First-principles data

According to PET-OMat-S+D3(BJ) (machine-learned potential), Ba4As2Se (space group Fd-3m) has a Poisson's ratio from the Hill-averaged bulk and shear moduli of 0.439.
According to r2SCAN+rVV10 with HSE06 band edges, hexagonal MoC(10-10) on tetragonal TeO2(101) (remark: this method failed a lab check: a barrier's change between two metals on one substrate) has an electron injection barrier of 1.97 eV and a hole injection barrier of 2.15 eV.
At the r2SCAN+D3(BJ) level, a sheet of Hf3VS4Se4 (space group Pm) (2 layers) shows a cleavage energy E_cl of 0.4 J m⁻².
At the PBEsol level, cubic GaN shows a Tr(κ_L)/3 at 300 K of 206.8 W/(m K) and a mean phonon thermal conductivity κ_ph at 300 K, excluding phonon-isotope scattering of 288.0 W/(m K). When GaN (hexagonal, P63mc) is measured, the thermal conductivity is 210 W/(m K).
According to r2SCAN, the 155Gd Mössbauer effect in orthorhombic Gd3Ni2Hg2 (space group Cmmm) has a ⟨δ⟩ relative to the SmPd3 source of 0.25 mm/s.
According to r2SCAN, rhombohedral Sc2Mg2Rh3 (space group R-3m) has an elastic tensor component C11 of 165 GPa, an elastic tensor component C12 of 77.0 GPa, an elastic tensor component C13 of 69.0 GPa, an elastic tensor component C33 of 144 GPa, an elastic tensor component C44 of 37.0 GPa and an elastic tensor component C14 of 13.8 GPa.
At the r2SCAN+rVV10 level, tetragonal ordered Mg0.5Hg0.5Te (space group I-42d) shows a conduction-band effective mass parallel to the ab plane of 0.13 mₑ and a m_e*[001] of 0.14 mₑ.
According to r2SCAN, GaIr/a-ZrO2 (remark: a learned potential made the glass) has a work function of the separated electrode of 4.451 eV and a work of separation with slabs frozen at the interface geometry of 1.359 J m⁻².